{"compound": "V4Mo2N7", "space_group": "P63mc, No. 186", "method": "r2SCAN", "maximum atomic magnetic moment μ_max [Bohr magnetons]": 1.10, "magnetic polarization J [T]": 0.00, "absolute spin polarisation at the Fermi level [%]": 0.00, "lowest energy among non-FM spin configurations, referenced to FM [meV per magnetic atom]": -116}
{"compound": "TlRuO4", "space_group": "P2/c, No. 13", "method": "r2SCAN", "maximum atomic magnetic moment μ_max [Bohr magnetons]": 1.32, "magnetic polarization J [T]": 0.00, "lowest energy among non-FM spin configurations, referenced to FM [meV per magnetic atom]": -110}